First-principles data

* BeGeP2 [No. 122]: PBEsol, with HSE06's band energies p-type weighted mobility μp(md*/m0)^(3/2) 210 cm2/V·s, basal-plane hole mobility (tetragonal, trigonal or hexagonal crystal) 440 cm2/V·s